{"formula": "Y₄GaSiN", "sg": "Cmcm, orthorhombic", "xc": "DFT (r2SCAN)", "real part of the dielectric function at 633 nm": -0.09, "imaginary part of the dielectric constant at a wavelength of 633 nm": 15}
{"formula": "Sr2PtGa7", "sg": "P-4m2", "xc": "DFT (r2SCAN)", "real part of the dielectric function at 633 nm": -0.29, "imaginary part of the dielectric constant at a wavelength of 633 nm": 29}
{"formula": "Hf₄CuP", "sg": "P4/mcc, tetragonal", "xc": "DFT (r2SCAN)", "real part of the dielectric function at 633 nm": -1.4, "imaginary part of the dielectric constant at a wavelength of 633 nm": 19}
{"formula": "VWFe₂", "sg": "P4/mmm, tetragonal", "xc": "DFT (r2SCAN)", "real part of the dielectric function at 633 nm": -3.9, "imaginary part of the dielectric constant at a wavelength of 633 nm": 20}